DFT results

compound; symmetry; functional; remark; magnetic moment per formula unit [μB]
Mn₂Au₄Pd₃; C2/m, monoclinic; DFT-HSE06; not the ground state; 9.40
Ni₃CuCd₄Zn₄; Amm2, orthorhombic; r²SCAN+rVV10; -; 0.00